r2SCAN+rVV10 predicts that SrPTe₃ [P2₁/c, monoclinic] has a K0 of 30 GPa.
r2SCAN+rVV10 and r2SCAN predicts that Sr₆N₂Te₃ [R-3c, rhombohedral] has a conduction-band Fröhlich electron–phonon coupling constant of 1.11, an electron polaron binding energy Ep of 36 meV, a polaron effective mass m*p (electron) of 0.32 m_0, a hole–LO-phonon Fröhlich coupling αh of 1.84, a hole polaron binding energy of 59 meV and a polaron-renormalised hole mass of 0.98 m_0.
r2SCAN+rVV10 predicts that K2Ce2InS6 [C2/m] has a calculated width of the forbidden gap in the insulating spin sub-band of 2.44 eV.
Boltzmann equation in PET-MAD, on a structure that the potential relaxed and DFT didn't predicts that TiGeO₄ [I-4, tetragonal] (temperature: 300) has a MLIP-predicted mean relative line width of the phonon modes at 300 K from the Peierls-Boltzmann equation of 11.49 %.
PET-OMat-S (machine-learned potential) predicts that In₂AuCuPd₆ [P-1, triclinic] ((001) plane strained biaxially by +1.6%, remaining dimensions unchanged) has a strain-induced change in total energy of 7.758 meV/atom and a mean biaxial stress (tension positive) of 4.564 GPa.
DFT (r2SCAN) gives ordered MgSe₀.₅S₀.₅ [Pna2₁, orthorhombic] (temperature: 300) a c-axis phonon thermal conductivity κph at T = 300 K (Boltzmann transport equation, r²SCAN meta-GGA) of 12.47 W m-1 K-1.
hybrid DFT (HSE06) predicts that BiNaF₆ [R-3, rhombohedral] has an optical permittivity ε_opt of 2.02, an index of refraction (n) of 1.42, an optical anisotropy Δn of 0.009, a sub-bandgap reflectance of 0.030 and an electronic polarizability αe of 7.59 Å³ per formula unit.
DFT (r2SCAN) predicts that Al₂Cu₄Ti₃ [I4/mmm, tetragonal] has a crystallographic density Dx of 5.97 g cm⁻³, a ΔE vs. competing phases of 97 meV/atom, a cohesive energy of the solid of 4.31 eV/atom and a N(EF) of 0.33 per eV per atom.